First-principles data

| compound | symmetry | method | result |
|---|---|---|---|
| intermetallic BaHg | #221 | r2SCAN+rVV10 | volume of the conventional unit cell (2 atoms) 69.90 Å³; volume per atom 34.95 Å³ |
| At1 Co1 O6 Sr1 | #149 | PBEsol | unit-cell volume (Z = 1) 124.8 Å³; volume per atom 13.86 Å³ |
| Se4 Sn1 Te8 Zn11 | #1 | r2SCAN+rVV10 | unit cell volume (Z = 1) 644.2 Å³ |
| Au1 Bi7 Cu8 P16 Se48 | #5 | HSE06+D3 | unit cell volume 3718 Å³; number of formula units Z 2 |
| titanium vanadium oxide TiV₂O₄ | #227 | r2SCAN+U+rVV10 | unit cell volume (Z = 8) 613.8 Å³ |
| Li4 O3 | #187 | r2SCAN | unit cell volume (Z = 1) 55.72 Å³; volume per atom 7.960 Å³ |
| intermetallic Mn₇Co | #229 | r2SCAN | volume of the conventional unit cell (Z = 2) 222.7 Å³ |
| Cl1 F2 Rb1 | #194 | r2SCAN | cell volume 207.1 Å³; number of formula units Z 2 |
| B1 niobium carbide | - | PBE | volume of the unit cell 90.09 Å³; number of atoms in the cell 8 |
| Fe3Co4Al | Im-3m | r2SCAN | unit cell volume (16 atoms) 182.9 Å³; volume per atom 11.43 Å³ |
| ZrMn3Pt12 | P4/mmm | r2SCAN | unit cell volume (16 atoms) 244.8 Å³ |
| potassium nickel oxide K₄NiO₄ | #137 | r2SCAN | cell volume V (Z = 2) 316.8 Å³ |
| WSe3 | Cmcm | r2SCAN+rVV10 | cell volume 392.6 Å³; number of atoms in the cell 16 |
| scandium aluminum nitride Sc₇AlN₈ | #65 | PET-OMat-S (machine-learned potential) | cell volume V 358.3 Å³; number of formula units Z 2 |
| lithium thallium telluride Li₃TlTe₃ | #221 | PET-MAD-S 1.6 (machine-learned potential) | volume of the conventional unit cell (Z = 1) 216.1 Å³ |
| InGaN2 | P3m1 | PET-MAD-S 1.6 (machine-learned potential) | cell volume 53.77 Å³; number of atoms in the cell 4; volume per atom 13.44 Å³ |
| manganese iron germanide MnFeGe | #164 | PBE | unit cell volume 73.68 Å³; number of formula units Z 2; volume per atom 12.28 Å³ |
| lutetium iron silicide LuFeSi | #62 | r2SCAN | volume of the conventional unit cell 200.9 Å³; number of atoms in the cell 12; volume per atom 16.74 Å³ |
| Al6 Ga3 In1 P12 Sc2 | #1 | GFN1-xTB (tight binding) | cell volume 521.5 Å³; number of formula units Z 1; volume per atom 21.73 Å³ |
| C15 ZrFe₂ | - | r2SCAN, at 300 K with vibrations | unit cell volume (Z = 8) 361.2 Å³ |
| lithium calcium phosphide LiCaP | #194 | LAK | cell volume V (6 atoms) 115.7 Å³ |
| CuTaS3 | Pnma | PBE | unit cell volume 405.4 Å³; number of atoms in the cell 20; volume per atom 20.27 Å³ |
| lutetium scandium sulfide LuSc₂S₃ | #164 | r2SCAN+SOC | conventional cell volume 109.3 Å³; number of formula units Z 1 |
| hafnium tantalum silicide HfTa₃Si₄ | #25 | PBE | unit-cell volume (Z = 1) 132.5 Å³; volume per atom 16.56 Å³ |